Calculated properties

1. α-lithium nitridovanadate: r2SCAN meta-GGA energy above the convex hull 8 meV/atom, cohesive energy per atom 3.82 eV per atom, ρ 2.37 g/cm³ [experiment: Li7VN4 (fluorite superstructure, P-43n): density = 2.33 g/cm³ (X-ray diffraction)]
2. BaCuAs in P-6m2: r2SCAN meta-GGA ρ 6.101 g/cm³, average distance from each atom to its closest neighbor 2.797 Å, lattice parameter a 4.315 Å, lattice constant c 4.656 Å, ⟨d⟩ from the As site to its 3 NNs 2.491 Å
3. monoclinic Pt3TeS5 in Cm, no. 8, -1.5% uniaxial strain parallel to [010]: r2SCAN+D3(BJ) lattice parameter a 12.36 Å, b-axis length 3.573 Å, lattice constant c 8.223 Å, ρ 8.096 g/cm³, average distance from each atom to its closest neighbor 2.412 Å, minimum first-shell distance around Pt 2.365 Å
4. Gd3CuO6 in P-1: r2SCAN meta-GGA calculated energy gap 0.74 eV
5. ilmenite-type MgMnO3: r2SCAN+U and HSE06 highest longitudinal-optic (LO) polar mode frequency 746 cm-1
6. tetragonal YbHgF4 in P4/mmm, no. 123: r2SCAN meta-GGA unscreened intraband plasma energy 1.93 eV, lowest bare plasma energy over all polarisations 1.16 eV, energy of the lowest plasmon mode 1.47 eV, transparency window width above the plasmon energy 3.08 eV, solar-weighted absorptance of an optically thick sample 79 %, visible transmittance T_vis at a film thickness of 10 nm 94 %
7. triclinic C6H4F8N2O6 in P-1, no. 2, pressurized to 2 GPa: rVV10 (remark: doubtful: the cell isn't fully relaxed) me* 5.20 m_0
8. KAgSe in P63/mmc: r2SCAN+rVV10 calculated direct band gap 0.58 eV
9. tetragonal La2MgRh5B2 in P4/mbm, no. 127: r2SCAN meta-GGA lanthanum electric field gradient (Vzz) 30.2 ×10²¹ V/m², (Vxx − Vyy)/Vzz at the La site 0.24, modulus of the lanthanum nuclear quadrupole coupling e²Qq/h 150 MHz, La NQR frequency ν_NQR (highest line) 32.0 MHz, magnesium electric field gradient (Vzz) 0.39 ×10²¹ V/m², (Vxx − Vyy)/Vzz at the Mg site 0.00
10. tetragonal CaZrV2O8 in I-4m2, no. 119, Ca_Zr center: r2SCAN with HSE06 band edges (remark: further charges may be stable) E(-2/-1) - E_VBM 1.12 eV, E_CBM - E(-2/-1) 2.86 eV
11. monoclinic La4BiPS2 in P2/m, no. 10: r2SCAN+rVV10 unscreened intraband plasma energy 3.23 eV, lowest bare plasma energy over all polarisations 2.98 eV, energy of the lowest plasmon mode 1.37 eV, transparency window width above the plasmon energy 0.00 eV, solar-weighted absorptance of an optically thick sample 64 %, visible transmittance T_vis at a film thickness of 10 nm 55 %
12. tetragonal SrPtAs in I41md, no. 109: r2SCAN meta-GGA Re εr at 633 nm wavelength -0.20, imaginary part of the dielectric constant at a wavelength of 633 nm 15
13. yttrium tantalate (001)/tungsten disulfide (0001): r2SCAN+rVV10 with HSE06 band edges valence band lineup (YTaO4 measured from WS2) -3.21 eV, conduction band lineup (YTaO4 measured from WS2) 0.916 eV
14. cubic SrCa3O4 in Pm-3m, no. 221: rSCAN calculated Eg (direct) 3.921 eV
15. Fm-3m Al(111) on Fm-3m NiSi2(111): r2SCAN+rVV10 ideal work of separation 1.78 J m-2, shortest distance across the interface 2.46 Å, Φ(Al) − Φ(NiSi2) -0.571 eV
16. Fe2Ga in P-62m: r2SCAN meta-GGA unscreened intraband plasma energy 5.64 eV, lowest bare plasma energy over all polarisations 5.19 eV, energy of the lowest plasmon mode 16.17 eV, plasmonic FOM (−Re ε/Im ε) at 633 nm 0.17, solar-weighted absorptance of an optically thick sample 37 %, visible transmittance T_vis at a film thickness of 10 nm 25 %
17. trigonal Sr3ZnGe2O8 in P-3m1, no. 164: r2SCAN meta-GGA calculated direct band gap 4.15 eV
18. hexagonal xenon (Xe) in P63/mmc, no. 194, pressurized to 1.5 GPa: sX-LDA lowest zone-center optical phonon frequency (negative if imaginary) 34.64 cm-1
19. rhombohedral Zn4TeSe3 in R3m, no. 160, Te_Zn center, on the 3a site, fractional coordinates 0, 0, 0.49: HSE06 hybrid DFT (remark: further charges may be stable) E(0/+1) - E_VBM 0.02 eV, E_CBM - E(0/+1) 1.49 eV, E(-1/0) - E_VBM 1.21 eV, E_CBM - E(-1/0) 0.31 eV, E(-2/-1) - E_VBM 1.41 eV, E_CBM - E(-2/-1) 0.11 eV
20. orthorhombic BaLaFeO4 in Pnma, no. 62: r2SCAN meta-GGA avg. spin mag. moment per Fe (own + induced) 4.87 μ_B
21. rhombohedral Ca2YNpO6 in R3, no. 146: r2SCAN shifted to the HSE06 gap long-wavelength refractive index 1.92, electronic dielectric constant 3.70, n at 589 nm 1.96, double refraction at long wavelengths 0.019, birefringence (λ = 589 nm) 0.019, Abbe number 33
22. B-terminated dimolybdenum boride (001) (CuAl2 type) covered by nickel monoaluminide (110): r2SCAN+rVV10 ideal work of separation 3.69 J m-2, Wad (capped at 2γ_metal) 3.69 J m-2, contact angle 32 degrees, equilibrium interfacial distance d0 1.57 Å
23. tetragonal AgCu8 in I4/mmm, no. 139: r2SCAN meta-GGA lowest zone-center optical phonon frequency (negative if imaginary) 61.87 cm-1
24. amorphous Si18.5La12.3B5.4O63.7: r2SCAN+rVV10 (remark: a learned potential made the glass) isochoric specific heat capacity from harmonic phonons at 500 K 0.616 J g⁻¹ K⁻¹, isochoric specific heat capacity from harmonic phonons at 600 K 0.649 J g⁻¹ K⁻¹
25. orthorhombic Gd2ZrO5 in Cmcm, no. 63: r2SCAN meta-GGA modulus of rigidity (G) 44 GPa, Young's modulus (Y) 120 GPa
26. tetragonal La2Au4GeSi3 in P-4m2, no. 115: r2SCAN meta-GGA La-5d N(EF) per eV per La atom 0.44, La-4f N(EF) per eV per La atom 0.082, Au-5d N(EF) per eV per Au atom 0.093, Ge-4s N(EF) per eV per Ge atom 0.045, Ge-4p N(EF) per eV per Ge atom 0.24, Si-3p N(EF) per eV per Si atom 0.28
27. Ta2WRh9 in P4/mmm: r2SCAN meta-GGA elastic constant C11 465 GPa, elastic constant C12 210 GPa, elastic constant C13 209 GPa, elastic constant C33 462 GPa, elastic constant C44 205 GPa, elastic constant C66 207 GPa
28. W-terminated tungsten carbide (0001) (tungsten carbide type) covered by hafnium (0001): r2SCAN+rVV10 equilibrium interfacial distance d0 2.47 Å
29. Na3In3VCl8 in R-3m: r2SCAN+U+rVV10 asymptotic Curie temperature -1.7 K
30. orthorhombic K2LiMnP2 in Ibam, no. 72: r2SCAN meta-GGA potassium electric field gradient (Vzz) -0.60 ×10²¹ V/m², (Vxx − Vyy)/Vzz at the K site 0.19, modulus of the potassium nuclear quadrupole coupling e²Qq/h 0.872 MHz, K NQR frequency ν_NQR (highest line) 0.438 MHz, lithium electric field gradient (Vzz) 0.14 ×10²¹ V/m², (Vxx − Vyy)/Vzz at the Li site 0.22
31. monoclinic Na2HgSiSeTe3 in Cm, no. 8: r2SCAN meta-GGA (remark: doubtful) ε(0) 13.3
32. monoclinic Y4C7 in P21/c, no. 14: HSE06 + spin-orbit coupling σ/τ (undoped, 300 K) 0.0030 ×10¹⁸ per Ω m s, σ/τ (undoped, 600 K) 0.19 ×10¹⁸ per Ω m s, σ/τ (undoped, 900 K) 0.95 ×10¹⁸ per Ω m s